First-principles data

| Crystal | Space group | Method | Result |
|---|---|---|---|
| GeSi$_{3}$W$_{2}$ | Amm2 | DFT-PBE | volume of the conventional unit cell 169.3 Å³; number of formula units Z 2 |
| PbSe$_{2}$Ta | P-6m2 | rev-vdW-DF2 | volume of the conventional unit cell 99.96 Å³; number of atoms in the cell 4 |
| HgSeTeZn | R3m | DFT-PBEsol | volume of the conventional unit cell (hexagonal axes) 340.2 Å³; number of formula units Z 3 |
| CoCuGe$_{2}$ | Pnnm | RPBE | volume of the conventional unit cell 120.4 Å³; number of atoms in the cell 8 |
| Au$_{2}$La$_{6}$Ni | P2$_{1}$/c | DFT-r2SCAN | volume of the conventional unit cell 568.6 Å³; number of atoms in the cell 18; volume per atom 31.59 Å³ |
| Ir$_{3}$LaTi$_{2}$ | P4/mmm | DFT-PBEsol | volume of the conventional unit cell 100.4 Å³; number of atoms in the cell 6; volume per atom 16.74 Å³ |
| B$_{8}$HfNb$_{3}$ | P6/mmm | DFT-PBE | volume of the conventional unit cell (Z = 1) 113.3 Å³; volume per atom 9.441 Å³ |
| Cd$_{2}$HgSTe$_{2}$ | C2 | DFT (LDA) | volume of the conventional unit cell (12 atoms) 317.9 Å³ |
| Co$_{2}$Ni$_{6}$Ti | C2/m | DFT-r2SCAN | volume of the conventional unit cell (18 atoms) 199.3 Å³ |
| C$_{10}$H$_{10}$F$_{6}$IN$_{2}$P | C2/m | rVV10 | volume of the conventional unit cell 708.1 Å³; number of atoms in the cell 60 |
| BiSbOS2 | P4/nmm | DFT (LDA) | volume of the conventional unit cell 202.3 Å³; number of formula units Z 2 |
| B2 RhAl | Pm-3m | MACE-MPA-0 (machine-learned potential) | volume of the conventional unit cell (2 atoms) 27.03 Å³ |
| Lu$_{2}$NS | R3m | DFT-PBEsol | volume of the conventional unit cell (hexagonal axes, Z = 3) 190.7 Å³ |
| KSb2 | C2/m | HSEsol | volume of the conventional unit cell 413.4 Å³; number of atoms in the cell 12 |
| PbZrO2Br2 | P4mm | PET-OMat-S+D3(BJ) (machine-learned potential) | volume of the conventional unit cell 122.0 Å³; number of formula units Z 1 |
| Co$_{6}$Ni$_{3}$Ti$_{2}$W | R3m | DFT-PBEsol | volume of the conventional unit cell (hexagonal axes, 36 atoms) 401.0 Å³ |
| In2GaN3 | I4/mmm | DFT (LDA) | volume of the conventional unit cell (12 atoms) 136.4 Å³; volume per atom 11.37 Å³ |
| Cl$_{3}$KMg | Pnma | r²SCAN+rVV10 | volume of the conventional unit cell (Z = 4) 472.2 Å³; volume per atom 23.61 Å³ |
| AlBCu$_{2}$S$_{4}$ | Aem2 | SevenNet-0 (machine-learned potential) | volume of the conventional unit cell (32 atoms) 526.7 Å³; volume per atom 16.46 Å³ |
| O$_{4}$RbTl$_{2}$V | Imm2 | r²SCAN+rVV10 | volume of the conventional unit cell 320.8 Å³; number of formula units Z 2 |
| SrHg2Sn2 | I4/mmm | DFT-HSE06 | volume of the conventional unit cell (10 atoms) 285.0 Å³ |
| D022 AlNi$_{3}$ | - | DFT-PBEsol | volume of the conventional unit cell 87.58 Å³; number of atoms in the cell 8; volume per atom 10.95 Å³ |
| Ag$_{2}$GeHgSe$_{4}$ | Pmn2$_{1}$ | DFT-HSE06 | volume of the conventional unit cell 428.3 Å³; number of formula units Z 2; volume per atom 26.77 Å³ |
| CaCu$_{3}$Si | I4mm | PET-OMat-S (machine-learned potential) | volume of the conventional unit cell (Z = 2) 165.5 Å³ |